DFT results

* ordered GeSe₁.₅S₀.₅ [Cm]: r2SCAN and r2SCAN+rVV10 (remark: signs depend on the cell's orientation) ionic contribution to the electro-optic coefficient r33 -0.36 pm/V, ionic contribution to the electro-optic coefficient r11 0.06 pm/V, ionic contribution to the electro-optic coefficient r42 -0.11 pm/V, ionic contribution to the electro-optic coefficient r31 -0.36 pm/V, ionic contribution to the electro-optic coefficient r23 -0.04 pm/V, ionic contribution to the electro-optic coefficient r51 -0.11 pm/V
* Mg₄Pd₂Zn [P4/mmm]: DFT (r2SCAN) real part of the dielectric function at 633 nm -17, imaginary permittivity ε″ at 633 nm 9.9